First-principles data

Calculations on KSbSeS in No. 5 with r2SCAN+rVV10 yield a mean Bader charge on potassium atoms of 0.81 e, a mean Bader charge on antimony atoms of 1.07 e, a mean Bader charge on selenium atoms of -0.89 e and a mean Bader charge on sulfur atoms of -1.00 e. With HSE06 + SOC, we obtain for Ge3AsP2 in No. 12 an intrinsic conductivity per unit relaxation time (σ/τ) along the best-conducting principal axis at T = 600 K of 0.00035 ×10¹⁸ per Ω m s, an intrinsic conductivity per unit relaxation time (σ/τ) along the best-conducting principal axis at T = 900 K of 0.023 ×10¹⁸ per Ω m s, an undoped electrical conductivity over relaxation time along the second principal axis at 600 K of 0.00021 ×10¹⁸ per Ω m s, an undoped electrical conductivity over relaxation time along the second principal axis at 900 K of 0.015 ×10¹⁸ per Ω m s, an undoped electrical conductivity normalised by relaxation time τ (third principal axis, 600 K) of 0.00015 ×10¹⁸ per Ω m s and an undoped electrical conductivity normalised by relaxation time τ (third principal axis, 900 K) of 0.0082 ×10¹⁸ per Ω m s. Calculations on Ba3ZnIrO6 in C2/c with r²SCAN yield a Ba a-axis RMS displacement at 298 K of 0.085 Å, a root mean square displacement (RMSD) of Ba along the crystallographic b axis at 298 K of 0.093 Å, a r.m.s. amplitude of thermal vibration of Ba along the c-axis at T = 298 K of 0.089 Å, a Zn a-axis RMS displacement at 298 K of 0.075 Å, a root mean square displacement (RMSD) of Zn along the crystallographic b axis at 298 K of 0.126 Å and a r.m.s. amplitude of thermal vibration of Zn along the c-axis at T = 298 K of 0.143 Å. With r²SCAN, we obtain for tetragonal gamma-AlLiO2 a VB1–VB2 splitting of 0.41 eV.